| crystal | symmetry | method | remark | result |
|---|---|---|---|---|
| OsO4 | I-42m | r2SCAN+D3(BJ) | - | cell volume V (Z = 2) 153.7 Å³ |
| Mo₂Ni₆Ir | #69 | DFT (r2SCAN) | - | unit cell volume (Z = 4) 432.0 Å³; volume per atom 12.00 Å³ |
| LiMnO₂ | #113 | r2SCAN+U | - | cell volume V (8 atoms) 74.56 Å³ |
| AcLaTl₂SeS₃ | #6 | DFT-PBEsol | - | cell volume 238.0 Å³; number of atoms in the cell 8; volume per atom 29.74 Å³ |
| γ-CuBr | F-43m | DFT (r2SCAN) | - | cell volume 180.9 Å³; number of formula units Z 4 |
| Ga₂SeS | #160 | rVV10 | - | unit cell volume (hexagonal axes) 575.2 Å³; number of formula units Z 6 |
| orthorhombic perovskite MgTiO3 | Pnma | MACE-MPA-0 (machine-learned potential) | - | unit-cell volume 202.8 Å³; number of atoms in the cell 20 |
| Fe₂Pt₃Mn₂ | #12 | MACE-MPA-0 (machine-learned potential) | not the ground state | cell volume 198.9 Å³; number of atoms in the cell 14 |